Computed values

[DFT-PBEsol] trigonal Ba3MgFe2O9 [No. 164]: conventional cell volume = 182.7 Å³, number of atoms in the cell = 15
[r2SCAN+rVV10] trigonal Al3SbTe3 [No. 164]: cell volume (Z = 2) = 458.8 Å³, volume per atom = 32.77 Å³
[r2SCAN+U+rVV10] rhombohedral HgMnBr4 [No. 166]: unit cell volume (hexagonal axes, 18 atoms) = 507.6 Å³, volume per atom = 28.20 Å³
[HISS] trigonal ZrSiCSn [No. 156]: unit cell volume = 75.27 Å³, number of formula units Z = 1, volume per atom = 18.82 Å³
[DFT (r2SCAN)] tetragonal ScTa4N5 [No. 87]: unit-cell volume = 214.6 Å³, number of atoms in the cell = 20
[DFT (r2SCAN)] Ti2IrCo2NiAl2 [P-4m2]: volume of the conventional unit cell (Z = 1) = 104.4 Å³, volume per atom = 13.04 Å³
[LAK] cubic Hf3Ir [No. 223]: unit cell volume = 158.0 Å³, number of formula units Z = 2
[optB88-vdW] tetragonal Ca4GeSe5 [No. 79]: volume of the conventional unit cell = 520.3 Å³, number of atoms in the cell = 20, volume per atom = 26.01 Å³
[hybrid DFT (HSE06)] tetragonal Zn4S2SeTe [No. 82]: unit cell volume (16 atoms) = 364.2 Å³
[GAM] tetragonal Ru4Co5 [No. 139]: volume of the conventional unit cell (Z = 2) = 225.6 Å³, volume per atom = 12.53 Å³
[DFT (r2SCAN)] La2Ni16Ga [R3m]: volume of the conventional unit cell (hexagonal axes) = 734.2 Å³, number of formula units Z = 3
[MEAM (force field)] tetragonal MnFeCo3Ni3 [No. 115]: conventional cell volume (8 atoms) = 90.27 Å³
[DFT-PBEsol] tetragonal TaRu5Al4 [No. 123]: unit cell volume (Z = 1) = 137.1 Å³
[DFT-PBE] orthorhombic VTaO4 [No. 65]: unit-cell volume (Z = 2) = 136.0 Å³
[DFT-PBEsol] orthorhombic Pt5Pd4 [No. 71]: unit cell volume (18 atoms) = 265.8 Å³
[DFT (r2SCAN)] orthorhombic Ge3P2 [No. 74]: unit-cell volume = 498.0 Å³, number of atoms in the cell = 20